Crystal & Symmetry & Case & Functional & Remark & net magnetization [μ_B/atom] \\
\hline
MnNi & P4/mmm, #123 & - & HSE06 & - & 2.50 \\
VSn$_{2}$ & - & slab model of the (0001) surface, thickness ≈ 7 Å & HSE12s & - & 1.01 \\
o-ZrRuP & - & - & r²SCAN & - & 0.00 \\
Pb$_{5}$AuCl$_{12}$ & C2/m, #12 & - & r²SCAN+rVV10 & - & 0.00 \\
Na$_{3}$Ag$_{3}$NiF$_{8}$ & R$\bar{3}$m, #166 & - & r²SCAN+U & - & 0.13 \\
KPu$_{2}$F$_{8}$ & C2/m, #12 & - & r²SCAN+U & - & 0.82 \\
BaCaSiO$_{4}$ & Pnma, #62 & - & HSE06 & - & 0.00 \\
LaSi$_{3}$O$_{2}$ & P$\bar{3}$m1, #164 & - & r²SCAN & - & 0.00 \\
LiInTe & P4/nmm, #129 & - & r²SCAN+rVV10 & - & 0.00 \\
Nb$_{6}$InBi & Pm$\bar{3}$, #200 & - & r²SCAN & the magnetic order is undecided & 0.08 \\
BaMg$_{2}$PdAl & P4/mmm, #123 & - & r²SCAN & - & 0.18 \\
InVO3 & Pm-3m & - & r²SCAN & the magnetic order is undecided & 0.23 \\
Ca$_{2}$CuWO$_{6}$ & C2/m, #12 & lattice fixed to that of Sr$_{2}$CuWO$_{6}$ & GGA-PBEsol & - & 0.10 \\
CsCaFe2Cl8 & C2/m & - & r²SCAN+U+rVV10 & - & 0.75 \\
NaSr$_{2}$OsO$_{6}$ & P2$_{1}$/c, #14 & - & r²SCAN & - & 0.10 \\
MnP-type ZrTe & - & - & r²SCAN+rVV10 & - & 0.00 \\
L12 Pu$_{3}$Ga & - & - & r²SCAN & - & 4.37 \\
LiUFe$_{4}$Sb$_{4}$ & Cmmm, #65 & - & GGA-PBEsol & - & 1.16 \\
Ta4Ge & I4/mmm & - & r²SCAN & - & 0.00 \\
ReCl$_{4}$ & Cmmm, #65 & - & r²SCAN+rVV10 & doubtful: it relaxed to a cell whose proportions differ from the given one's by over 8% & 0.00 \\
K$_{4}$AgNp$_{3}$O$_{12}$ & Im$\bar{3}$m, #229 & - & r²SCAN & - & 0.00 \\
CmO2 & Fm-3m & -1.5% biaxial strain in the (111) plane & PBEsol+SOC & - & 1.86 \\
SrMgCr(PO4)2 & P-1 & - & r²SCAN & - & 0.00 \\
CsCrP$_{2}$Se$_{6}$S & C2, #5 & - & r²SCAN+rVV10 & - & 0.00 \\
KHg$_{2}$CoO$_{4}$ & I222, #23 & - & r²SCAN+U & - & 0.50 \\
CsPb$_{2}$Po(CO$_{3}$)F & R3m, #160 & - & HSEsol & - & 0.00 \\
RbNa$_{3}$Hg$_{4}$ & Pmma, #51 & - & r²SCAN & - & 0.00 \\
CoInO4 & P21/c & - & LDA+U & - & 0.33 \\
MgNiSnO(PO$_{4}$)$_{2}$ & Pnma, #62 & - & r²SCAN+U & - & 0.14 \\
Rh$_{2}$PdPt$_{6}$ & C2/m, #12 & - & r²SCAN & - & 0.00 \\
Hf$_{2}$OsZn & P2$_{1}$/m, #11 & - & r²SCAN & - & 0.00 \\
RaMn2As2 & I4/mmm & - & r²SCAN+rVV10 & - & 0.00 \\